First-principles data

Sr2Pd2Cu15 [R-3m] was studied in r2SCAN, where its hyperbolic window width equals 0.00 eV and its interband ε2 averaged over 800–2500 nm equals 35.
Within r2SCAN, monoclinic AlZn3Y3 [C2/m] is found to have a hyperbolic window width of 0.00 eV and an interband ε2 averaged over 800–2500 nm of 42.
monoclinic NiCoLa4 [P2_1/m] was studied in r2SCAN, where its hyperbolic window width equals 0.00 eV and its interband ε2 averaged over 800–2500 nm equals 43.
Within r2SCAN, AgAl5 [P-3m1] is found to have a hyperbolic window width of 0.00 eV and an interband ε2 averaged over 800–2500 nm of 89.
Within r2SCAN, monoclinic Sr3Ge4Si2 [C2/m] is found to have a hyperbolic window width of 0.00 eV and an interband ε2 averaged over 800–2500 nm of 29.
Sc2PtIn8 [P4/mmm] was studied in r2SCAN, where its hyperbolic window width equals 0.00 eV and its interband ε2 averaged over 800–2500 nm equals 41.
orthorhombic Al5Zn7La [Imm2] was studied in r2SCAN, where its hyperbolic window width equals 0.00 eV and its interband ε2 averaged over 800–2500 nm equals 72.
Within r2SCAN, Ca5Mg2In [Pbam] is found to have a hyperbolic window width of 0.00 eV and an interband ε2 averaged over 800–2500 nm of 38.
Sc2HfZrO [P4/mmm] was studied in r2SCAN, where its hyperbolic window width equals 0.00 eV and its interband ε2 averaged over 800–2500 nm equals 37.
Within r2SCAN, tetragonal ordered LaCu2Ga1.5Al0.5 [P-4m2] is found to have a hyperbolic window width of 0.00 eV and an interband ε2 averaged over 800–2500 nm of 33.
rhombohedral NiCo3 [R-3m] was studied in r2SCAN, where its hyperbolic window width equals 0.00 eV and its interband ε2 averaged over 800–2500 nm equals 38.
Within r2SCAN, tetragonal InPd2SrGe [P4/nmm] is found to have a hyperbolic window width of 0.00 eV and an interband ε2 averaged over 800–2500 nm of 35.
orthorhombic Au2Ag9Ba3 [Immm] was studied in r2SCAN, where its hyperbolic window width equals 0.00 eV and its interband ε2 averaged over 800–2500 nm equals 34.
Within r2SCAN, tetragonal Ni5CrSb [P4/mmm] is found to have a hyperbolic window width of 0.00 eV and an interband ε2 averaged over 800–2500 nm of 60.
Within r2SCAN, tetragonal Ru3Ta [I4/mmm] is found to have a hyperbolic window width of 0.00 eV and an interband ε2 averaged over 800–2500 nm of 64.
Within r2SCAN, tetragonal InCuHf2 [P4/mmm] is found to have a hyperbolic window width of 0.00 eV and an interband ε2 averaged over 800–2500 nm of 46.
Within r2SCAN, orthorhombic Rh5Ru [Cmmm] is found to have a hyperbolic window width of 0.00 eV and an interband ε2 averaged over 800–2500 nm of 91.
orthorhombic AlRh5 [Cmmm] was studied in r2SCAN, where its hyperbolic window width equals 0.00 eV and its interband ε2 averaged over 800–2500 nm equals 87.
ZrVFe [Imma] was studied in r2SCAN, where its hyperbolic window width equals 0.00 eV and its interband ε2 averaged over 800–2500 nm equals 38.
tetragonal Au3CuBa2Ge4 [P-4m2] was studied in r2SCAN, where its hyperbolic window width equals 0.00 eV and its interband ε2 averaged over 800–2500 nm equals 27.
rhombohedral In4AgPd2Ba [R-3m] was studied in r2SCAN, where its hyperbolic window width equals 0.00 eV and its interband ε2 averaged over 800–2500 nm equals 27.